Mg2PtAl3 intermetallic (P6_3/mmc) by r2SCAN => theoretical band gap with SOC 0.00 eV